Simulation summary

Calculations on BaScIrO6 (space group P312) with r²SCAN yield a shear modulus of 30.3 GPa, a Young's modulus of 81.2 GPa, a Poisson ratio of 0.34, a density of 5.56 g/cm³, a hydrostatic bulk modulus of 78.8 GPa and a universal anisotropy index of 1.3.

Calculations on BaNiCuGa (space group R3m) with r²SCAN yield a shear modulus of 22.5 GPa, a Young's modulus of 60.3 GPa, a Poisson ratio of 0.34, a density of 6.32 g/cm³, a hydrostatic bulk modulus of 60.2 GPa and a universal anisotropy index of 4.0.

Calculations on LiLaCe2N4 (space group Cmcm) with r²SCAN yield a shear modulus of 60.2 GPa, a Young's modulus of 157 GPa, a Poisson ratio of 0.30, a density of 6.72 g/cm³, a hydrostatic bulk modulus of 133 GPa and a universal anisotropy index of 0.72.

Calculations on La3Rh (space group Cmcm) with r²SCAN yield a shear modulus of 14.5 GPa, a Young's modulus of 37.1 GPa, a Poisson ratio of 0.28, a density of 6.80 g/cm³, a hydrostatic bulk modulus of 26.8 GPa and a universal anisotropy index of 0.32.

Calculations on anatase-type tantalum oxynitride with r²SCAN+rVV10 yield a shear modulus of 73 GPa and a Young's modulus of 198 GPa.

With r²SCAN+rVV10, we obtain for Tl2UO6 (space group P321) a shear modulus of 18 GPa and a Young's modulus of 51 GPa.

Calculations on Y4AsPSe2 (space group P2/m) with r²SCAN yield a shear modulus of 54.4 GPa, a Young's modulus of 134 GPa, a Poisson ratio of 0.23, a density of 5.38 g/cm³, a hydrostatic bulk modulus of 83.1 GPa and a universal anisotropy index of 0.72.

Calculations on B33 ZrPd with r²SCAN yield a shear modulus of 37 GPa and a Young's modulus of 101 GPa.